Ti4CrMn5 [#123] | r2SCAN | g(EF): 0.82 per eV per atom
GaSiF5 [#71] | r2SCAN | per-atom electron population of the occupied F(2p) states: 5.6 | occupied F 2p band centre relative to the VBM: -4.22 eV